Calculations on YMgRhPt (space group F-43m) with DFT-r2SCAN yield an energy above hull of 49 meV/atom, a cohesive energy of 5.12 eV/atom, a states at Fermi level of 0.51 per eV per atom, an unenhanced Sommerfeld coefficient of 4.80 mJ/(mol K²), a density of 9.49 g/cm³ and a formation energy with spin-orbit coupling of -0.863 eV/atom. Calculations on Y2Rh5Ga2Sb (space group P4/mbm) with DFT-r2SCAN yield an energy above hull of 0.0 meV/atom, a cohesive energy of 5.23 eV/atom, a states at Fermi level of 0.28 per eV per atom, an unenhanced Sommerfeld coefficient of 6.6 mJ/(mol K²), a density of 9.29 g/cm³ and a formation energy with spin-orbit coupling of -0.862 eV/atom. Calculations on PdCm₂O₄ (space group Cmce) with DFT-r2SCAN yield an energy above hull of 11 meV/atom, a cohesive energy of 5.98 eV/atom, a states at Fermi level of 0.22 per eV per atom, an unenhanced Sommerfeld coefficient of 0.64 ×10⁻⁴ k_B/K per atom, a density of 11.12 g/cm³ and a net moment of 0.00 μB per formula unit. Calculations on MnNi₂Cu (space group I4/mmm) with DFT-r2SCAN yield an energy above hull of 74 meV/atom, a cohesive energy of 4.21 eV/atom, a states at Fermi level of 0.47 per eV per atom, an unenhanced Sommerfeld coefficient of 4.40 mJ/(mol K²) and a density of 8.56 g/cm³.